DFT results

When B1 C3 Ta4 (Pm-3m) is calculated with r2SCAN, the net magnetic moment is 0.00 μB per atom.
When Cs1 Ho1 Te3 Zn1 (Cmcm) is calculated with r2SCAN+rVV10 and r2SCAN, the strongest infrared line is 105 cm-1, the strongest infrared line's intensity is 234 km/mol, the total infrared intensity is 781 km/mol and the highest polar longitudinal frequency is 198 cm-1.